First-principles data

Rb2LiCmI6 (Fm-3m) was studied in r²SCAN+rVV10 shifted to the HSE06 gap, where its refractive index in the long-wavelength limit equals 1.89, its electronic contribution to the dielectric constant equals 3.56, its optical constant n at 589 nm equals 1.94, its Abbe number (νd) equals 23, its optical absorption edge at 1 μm⁻¹ (direct transitions only) equals 4.13 eV and its calculated absorption edge offset above Eg equals 0.11 eV.
Within r²SCAN+U, ZnNi3B4O10 (P1) is found to have a calculated E_gap of 4.1 eV.
Within DD-RSH-CAM, substitutional potassium on the barium site in BaAlNbO5 (C2/c) (remark: further charges may be stable) is found to have a (0/-1) level relative to the valence band maximum of 2.06 eV and a (0/-1) level's depth below the conduction band minimum of 3.82 eV.
NbS (I41md) was studied in DFT (LDA), where its incompressibility equals 209 GPa.
Within DFT (r2SCAN), Mn3Pt7 (C2/m) (-1% uniaxial strain parallel to [010]) is found to have a lattice parameter a of 14.27 Å, a length of lattice vector b of 3.889 Å, a c-axis length of 5.529 Å, a crystal density of 16.95 g/cm3, a mean NN distance of 2.723 Å and a minimum first-shell distance around Pt of 2.708 Å.
RuSe4 (C2/m) was studied in r²SCAN+D3(BJ), where its V/N equals 21 Å³/atom.
AgCoF3 (R-3c) was studied in r²SCAN+U, where its total magnetic moment per atom equals 0.0 μB/atom.
HfCo4Rh (F-43m) was studied in r²SCAN+SOC, where its Hf orbital moment for magnetization along the a axis equals -0.021 μ_B, its Co orbital moment for magnetization along the a axis equals 0.080 μ_B and its Rh orbital moment for magnetization along the a axis equals 0.051 μ_B.
Within r²SCAN with HSE06 band edges, Mo on a CdZnTe2(110) substrate (remark: this method failed a lab check: a barrier's change between two contacts on one III–V crystal; this method failed a lab check: a barrier's change between two nitrides or other such compounds on Si or Ge) is found to have a Schottky barrier Φn of 0.45 eV and a Schottky barrier Φp of 1.02 eV.
Within r²SCAN+U, Na2LiCrF6 (P21/c) is found to have a Li quadrupolar coupling magnitude of 0.015 MHz, a maximum lithium nuclear quadrupole resonance (NQR) frequency of 0.008 MHz, a Vzz(Cr) of -0.18 ×10²¹ V/m², a (Vxx − Vyy)/Vzz at the Cr site of 0.81, a Cr quadrupolar coupling magnitude of 0.652 MHz and a maximum chromium nuclear quadrupole resonance (NQR) frequency of 0.360 MHz.
Sr2Ag (Pnnm) (at 2 GPa) was studied in DFT (r2SCAN), where its maximum first-shell bond length around silver equals 3.118 Å and its volumetric change equals -8.811 %.
B3 AlSb ([111] axis strained by -3%, remaining dimensions unchanged) was studied in DFT (r2SCAN), where its calculated lowest direct band-gap energy E_dir equals 2.027 eV. Experimentally, unstrained AlSb (F-43m) has a smallest direct gap of 2.22 eV (300 K).